Calculated properties

compound  symmetry  functional  result
Cs2HfBr3I3  R3m  TPSS  cell volume (hexagonal axes) 1228 Å³; number of atoms in the cell 27
CsBeAs  C2/m  HSEsol  cell volume (Z = 4) 336.8 Å³